First-principles data

[DFT (r2SCAN)] HgBeGeS4 (I-4): magnetic moment = 0.00 μB per formula unit
[DFT (r2SCAN)] Pd2Al13 (#87): total magnetic moment per formula unit = 0.00 μB
[DFT (r2SCAN)] TiMn6Ge6 (#191): total magnetic moment per formula unit = 13.03 μB
[DFT (r2SCAN)] Co2Mn3O8 (#186) (remark: not the ground state; doubtful: the cell isn't fully relaxed): total spin moment = 15.00 μB/formula unit